| Compound | Symmetry | Case | Theory | Result | experiment |
|---|---|---|---|---|---|
| BeNi2Si | #123 | - | r²SCAN | volume 9.8 Å³/atom | - |
| CsHo2Ag3Te5 | #63 | - | r2SCAN+rVV10 | mean Bader basin volume (Cs) 36.7 Å³; mean Bader basin volume (Ag) 22.9 Å³; mean Bader basin volume (Ho) 17.4 Å³; mean Bader basin volume (Te) 39.4 Å³ | - |
| Eu3Mg5Si5 | #62 | - | r²SCAN | nearest neighbours (Si–Si) 2.38 Å; nearest neighbours (Mg–Si) 2.66 Å; nearest neighbours (Eu–Si) 3.10 Å | - |
| Ca5Ge2Te2 | #64 | - | HSE06 | calculated least direct gap 1.62 eV; calculated band gap with spin-orbit coupling 1.51 eV; calculated least direct gap with spin-orbit coupling 1.60 eV | - |
| Li2CrOsO6 | P21/c | - | HSE06 | calculated least direct gap 0.97 eV | - |
| NiIrGaAl | #99 | - | r²SCAN | interband ε2 (3 eV) 11; interband ε2 (5 eV) 7.8 | - |
| Zr3SnC | #63 | - | r²SCAN | plasma frequency 3.75 eV; rms Fermi velocity 4.66 ×10⁵ m/s; resistivity times mean free path 17.0 ×10⁻¹⁶ Ω m²; lowest plasma frequency 2.50 eV; highest plasma frequency 4.98 eV; resistivity times mean free path along best axis 10.1 ×10⁻¹⁶ Ω m² | - |
| SnSbAs2 | #8 | - | r2SCAN+rVV10 | field gradient Vzz (Sn) -3.32 ×10²¹ V/m²; field gradient's asymmetry (Sn) 0.11; field gradient Vzz (Sb) -4.10 ×10²¹ V/m²; field gradient's asymmetry (Sb) 0.07; quadrupole coupling size (Sb) 53.8 MHz; highest NQR line (Sb) 16.1 MHz | - |
| BaScAu | P4/nmm | - | r²SCAN | mean Bader charge (Ba) 1.01 e; mean Bader charge (Sc) 1.45 e; mean Bader charge (Au) -2.46 e | - |
| Ta2Mn | #11 | - | GGA-PBEsol | lowest optical phonon at the zone centre (negative if imaginary) 75.74 cm⁻¹ | - |
| β-Al2TiO5 | Cmcm | holes | HSE06 with spin–orbit coupling | Seebeck coefficient at 900 K (doping 1e+18 per cm³) 708 μV/K; Seebeck coefficient at 900 K (doping 1e+19 per cm³) 511 μV/K; Seebeck coefficient at 900 K (doping 1e+20 per cm³) 318 μV/K; Seebeck coefficient at 900 K (doping 1e+21 per cm³) 162 μV/K | - |
| VNi2Pt | I4/mmm | - | r²SCAN | unscreened plasma energy of free electrons 3.96 eV; least unscreened plasma energy over polarisations 3.61 eV; lowest plasmon 22.40 eV; plasmonic quality −ε1/ε2 at 633 nm 0.06; sunlight absorbed by an opaque piece 33 %; daylight through a 10 nm film 8 % | - |
| CdPb4S2Se3 | #44 | - | r²SCAN | volume 35.9 Å³/atom | - |
| Y3ZnGa2 | #164 | - | r²SCAN | nearest neighbours (Y–Ga) 3.03 Å; nearest neighbours (Y–Zn) 3.08 Å | - |
| Cu2.25Ni0.75Pt | #221 | statistically disordered mixed crystal | r²SCAN | volume 12.4 Å³/atom | - |
| SnS2 | #227 | applied [001]–[110] shear of +3.6% | r²SCAN | static permittivity 12.6 | unstrained SnS2 (P-3m1): static permittivity 6.2 (along c, infrared reflectivity) |